Calculations on AlCaSiZn2 [Imm2] with DFT (r2SCAN) yield a resistivity times mean free path along worst axis of 50.5 ×10⁻¹⁶ Ω m².
With r2SCAN+rVV10, we obtain for Sb4SnTe7 [P-3m1] a field gradient's asymmetry (Sn) of 0.00.
Calculations on NbO8ScZr2 [I-4] with mBEEF (remark: doubtful: it includes the strain energy of another functional's geometry) yield an energy of formation of -3.5 eV per atom.
With DFT (r2SCAN), we obtain for AlS2Te [R-3m] an absorption of a small sphere in water (400 to 700 nm) of 27 μm²/μm³ and an absorption of a small sphere in water (700 to 1350 nm) of 11 μm²/μm³.
Calculations on Cu3Ag2Au4 [C2/m] with DFT (r2SCAN) yield a states at Fermi level with spin-orbit coupling of 0.27 per eV per atom.
With DFT (r2SCAN), we obtain for GeSn2 [P3m1] (+4.5% axial strain in the [0001] direction) (remark: without LO-TO splitting) a top optical phonon of 212 cm⁻¹.
With DFT (r2SCAN), we obtain for Ag4Au5Sb [P3m1] an energy of formation of 0.1 eV per atom.
Calculations on Ba2Ga3Ge [Imm2] (fixed Ba2Si3Ge cell) with DFT-PBEsol yield a density of states within about 0.2 eV of the Fermi level of 0.667 states/eV per atom.
With r2SCAN+rVV10, we obtain for Tl2InPaTe4 [P2/m] a states at Fermi level with spin-orbit coupling of 0.37 per eV per atom.
With DFT (r2SCAN), we obtain for Li4Y3SbS8 [R-3m] a hole mass (in the ab plane) of 0.55 m_e and a hole mass (along c) of 1.1 m_e.
Calculations on Au5Mg2Pd [Pbam] with DFT (r2SCAN) yield a field gradient Vzz (Mg) of -0.08 ×10²¹ V/m², a field gradient's asymmetry (Mg) of 0.96, a quadrupole coupling size (Mg) of 0.395 MHz, a highest NQR line (Mg) of 0.105 MHz, a field gradient Vzz (Pd) of -4.35 ×10²¹ V/m² and a field gradient's asymmetry (Pd) of 0.06.
Calculations on HLaPdSi [P4/nmm] with DFT (r2SCAN) yield an energy of formation of -0.9 eV per atom.
Calculations on Tm2NiAs2 [P63/mmc] with r2SCAN + spin-orbit coupling (remark: The undoped crystal's own electrons and holes change the coefficient by 10 μV/K or more up to 10²¹ per cm³ at 300 K, up to 10²¹ at 600 K and up to 10²¹ at 900 K, and the second set's often at heavier doping and lower temperature too. Those values, of which some even have their sign reversed, hang on the overlap, and on giving electrons and holes the same relaxation time. r2SCAN can close a real gap. In the DFT code and without spin-orbit coupling, HSE06 gives these bands no gap) yield a undoped Seebeck coefficient (300 K) of -10 μV/K, a undoped Seebeck coefficient (600 K) of -19 μV/K and a undoped Seebeck coefficient (900 K) of -25 μV/K.
With DFT (r2SCAN), we obtain for CaGaIO6 [P-31c] an energy above hull of 0.0 meV/atom, a cohesive energy of 4.19 eV/atom, a density of 4.87 g/cm³ and a formation energy with spin-orbit coupling of -1.597 eV/atom.
With SevenNet-l3i5 (machine-learned potential), we obtain for Cd2OTe [Pnma] a volume of 24 Å³ per atom.
Calculations on Hf5Zn [P-62m] with OFR2 yield a volume of 20 Å³ per atom.